Simulation summary

Crystal & Space group & Method & Elastic constant C13 [GPa] & Elastic constant C33 [GPa] & Elastic constant C44 [GPa] & Drude plasma energy (mean over directions) [eV] & Drude plasma energy (in the basal plane) [eV] & Drude plasma energy (along c) [eV] \\
\hline
HfWC & P3m1 & DFT (PBEsol) & 141.0 & 470.5 & 103.7 & 1.614 & 1.577 & 1.685 \\